DFT results

r2SCAN+U run on BaNiPuO6 (space group C2/c, No. 15) finished: Ni-site μ_spin magnitude (incl. SOC) = 0.98 μB, Pu-site μ_spin magnitude (incl. SOC) = 1.14 μB, O-site μ_spin magnitude (incl. SOC) = 0.10 μB
r2SCAN run on Fr3TeF8 (space group I-42m) finished: Te-site μ_spin magnitude (incl. SOC) = 0.17 μB
r2SCAN run on Rb5IrO6 (space group C2/m) finished: Ir-site μ_spin magnitude (incl. SOC) = 0.71 μB, spin contribution to the total magnetic moment with SOC = 1.87 μB per formula unit
r2SCAN run on NaCeOsH6 (space group F-43m, No. 216) finished: Ce-site μ_spin magnitude (incl. SOC) = 0.94 μB, spin contribution to the total magnetic moment with SOC = 0.99 μB per formula unit
r2SCAN+U run on SrFeO2I (space group C2/m, No. 12) finished: Fe-site μ_spin magnitude (incl. SOC) = 3.81 μB
r2SCAN+rVV10 run on UO2Br (space group Cmcm) finished: U-site μ_spin magnitude (incl. SOC) = 0.79 μB
r2SCAN+U run on K2Pu3O8(TeO3)2 (space group P-1, No. 2) finished: Pu-site μ_spin magnitude (incl. SOC) = 1.55 μB, spin contribution to the total magnetic moment with SOC = 5.59 μB per formula unit
r2SCAN+rVV10 run on LaYSb (space group P4/nmm) finished: La-site μ_spin magnitude (incl. SOC) = 0.16 μB, Y-site μ_spin magnitude (incl. SOC) = 0.18 μB, spin contribution to the total magnetic moment with SOC = 0.16 μB per formula unit
r2SCAN run on HgCrSeO6 (space group C2, No. 5) finished: Cr-site μ_spin magnitude (incl. SOC) = 1.60 μB
r2SCAN run on Cd2AuPuO6 (space group C2/m, No. 12) finished: Pu-site μ_spin magnitude (incl. SOC) = 2.43 μB, spin contribution to the total magnetic moment with SOC = 2.86 μB per formula unit
r2SCAN run on NaAc2OsO6 (space group P21/c, No. 14) finished: Os-site μ_spin magnitude (incl. SOC) = 1.33 μB
r2SCAN+U run on Zn2NiIrO6 (space group P21/c, No. 14) finished: Ni-site μ_spin magnitude (incl. SOC) = 1.64 μB, Ir-site μ_spin magnitude (incl. SOC) = 0.89 μB
r2SCAN+rVV10 run on CrTi4Te8 (space group C2/m, No. 12) finished: Cr-site μ_spin magnitude (incl. SOC) = 3.49 μB, spin contribution to the total magnetic moment with SOC = 6.13 μB per formula unit
r2SCAN+rVV10 run on PuTeCl (space group P21/m) finished: Pu-site μ_spin magnitude (incl. SOC) = 4.64 μB
r2SCAN run on KLa2OsO6 (space group P21/c, No. 14) finished: Os-site μ_spin magnitude (incl. SOC) = 1.34 μB
r2SCAN+U run on Y3WO7 (space group Cmcm, No. 63) finished: W-site μ_spin magnitude (incl. SOC) = 0.43 μB, spin contribution to the total magnetic moment with SOC = 0.97 μB per formula unit